Computed values

Formula, Space group, System, Method, Remark, Result
"AlP0.125As0.875/Ga0.9375In0.0625As heterojunction, coherently strained to (001)-oriented GaAs", -, -, HSE06 + SOC, -, conduction band discontinuity ΔE_c (positive if higher in Ga0.9375In0.0625As) -0.123 eV; valence band discontinuity ΔE_v (positive if higher in AlP0.125As0.875) -0.660 eV; calculated E_g(AlP0.125As0.875) 1.974 eV; calculated E_g(Ga0.9375In0.0625As) 1.191 eV
AuCrGeSe3, No. 63, -, r²SCAN, -, n-type DOS effective mass 4.4 m_0; effective conduction band density of states (300 K) 2.3e+20 per cm³; energy separation to the next conduction band of the same spin 0.00 eV; hole effective mass m_h* 0.80 m_0; valence band DOS mass 0.83 m_0; effective density of states at the valence band edge at 300 K 1.9e+19 per cm³
KCoS2, R3m, -, RPA@r²SCAN, -, formation enthalpy -0.84 eV per atom
(HCl)2(SeCl4), No. 15, -, HSE, -, calculated energy gap 3.79 eV
TlY(SO4)2, No. 164, -, r²SCAN, -, mean Tl Bader volume 31.0 Å³; mean Y Bader volume 12.5 Å³; mean S Bader volume 3.5 Å³; mean O Bader volume 17.5 Å³
K2Cd(SeO3)2, No. 166, substitutional terbium impurity at the cadmium site, HSE, 4f levels left out, (1+/1-) charge transition level above the VBM 4.37 eV; (1+/1-) charge transition level below the CBM 1.10 eV
Ca3PbBr6Cl2, No. 12, -, HSE, -, "calculated lowest direct bandgap 4.62 eV; calculated band gap including spin-orbit coupling 3.86 eV; calculated direct gap E_g,dir with spin-orbit coupling included 4.00 eV"
CuAl3Se5, No. 1, -, r²SCAN, -, electron effective mass at 21° from the normal to the ac plane 0.20 m_0; effective mass m_n* for electrons 6° away from the a axis 0.21 m_0; electron effective mass at 21° from the normal to the ab plane 0.23 m_0